DFT results

monoclinic LaNb2O6 in C2/m by DFT-r2SCAN -> unit cell volume 256.3 Å³, number of formula units Z 2, volume per atom 14.24 Å³
tetragonal YAl2As in P4/mmm by DFT-r2SCAN -> unit cell volume 241.3 Å³, number of atoms in the cell 12, volume per atom 20.11 Å³
SrAuGa in P-6m2 by DFT-r2SCAN -> unit cell volume (Z = 1) 75.27 Å³
hcp silver by DFT (LDA) -> unit cell volume 32.08 Å³, number of atoms in the cell 2
rock salt germanium monosulfide by MACE-MPA-0 (machine-learned potential) -> unit cell volume 162.5 Å³, number of formula units Z 4, volume per atom 20.31 Å³
Li2Ge2Se3 in C2/m by DFT-r2SCAN -> unit cell volume (Z = 2) 328.0 Å³
L12 TaCo3 by DFT-r2SCAN -> unit cell volume (4 atoms) 46.75 Å³
B-tantalum pentoxide by DFT-HSE06 -> unit cell volume 336.4 Å³, number of atoms in the cell 28
Sr4MnN4 in Pnma by DFT-r2SCAN -> unit cell volume (Z = 4) 699.8 Å³
Sr2NI in R-3m by DFT-HSE06 -> unit cell volume (hexagonal axes, 12 atoms) 323.2 Å³
tetragonal Ba2AgSbO6 in I4/m by HISS -> unit cell volume (20 atoms) 284.1 Å³
tetragonal Sc7Mn6Ge8 in I4/mmm by DFT-r2SCAN -> unit cell volume 1448 Å³, number of atoms in the cell 84
tetragonal Ca3BiClBr2 in P4/mmm by DFT-r2SCAN -> unit cell volume (7 atoms) 227.6 Å³
orthorhombic CoPd2Se2 in Ibam by DFT-PBEsol -> unit cell volume 306.2 Å³, number of atoms in the cell 20
orthorhombic HfZr2TiO8 in C222 by PET-OMat-S (machine-learned potential) -> unit cell volume 330.2 Å³, number of formula units Z 2, volume per atom 13.76 Å³
trigonal Ge3Si in P-3m1 by TPSS -> unit cell volume 181.7 Å³, number of formula units Z 2